DFT results

Ca4Al5 (space group P6_3/mmc) by r2SCAN → rigidity modulus 27.3 GPa, modulus of elasticity 67.6 GPa, Poisson's ratio 0.24, crystal density 2.16 g cm⁻³, B 43.2 GPa, elastic anisotropy (universal index) 0.46
double perovskite La2MgTiO6 by r2SCAN → rigidity modulus 90.9 GPa, modulus of elasticity 229 GPa, Poisson's ratio 0.26, crystal density 6.06 g cm⁻³, B 157 GPa, elastic anisotropy (universal index) 0.09
Ni2B (space group I4/mcm) by r2SCAN → rigidity modulus 114 GPa, modulus of elasticity 300 GPa
Ca3Ga2Ge4O14 (space group C2) by r2SCAN → rigidity modulus 43.1 GPa, modulus of elasticity 115 GPa, Poisson's ratio 0.34, crystal density 4.57 g cm⁻³, B 116 GPa, elastic anisotropy (universal index) 0.60
GaAl2N3 (space group Cm) by r2SCAN → rigidity modulus 126 GPa, modulus of elasticity 313 GPa
Sr(OH)2 (space group Pnma) by r2SCAN → rigidity modulus 23.7 GPa, modulus of elasticity 60.2 GPa, Poisson's ratio 0.27, crystal density 3.47 g cm⁻³, B 43.1 GPa, elastic anisotropy (universal index) 0.54
WB3 (space group P-6m2) by r2SCAN → rigidity modulus 233 GPa, modulus of elasticity 559 GPa
Ho3Au3Sb4 (space group I-43d) by r2SCAN → rigidity modulus 43.7 GPa, modulus of elasticity 113 GPa, Poisson's ratio 0.29, crystal density 10.9 g cm⁻³, B 89.3 GPa, elastic anisotropy (universal index) 0.01